Q: What does DFT-r2SCAN give for MnNi4Ga3 (space group R-3m)?
A: The mean formation energy of a set of vacancies is 0.30 eV.

Task: estimate the DFT-r2SCAN result for Zr$_{2}$Co$_{17}$ (space group R$\bar{3}$m).
Answer: mean formation energy of a set of vacancies 1.51 eV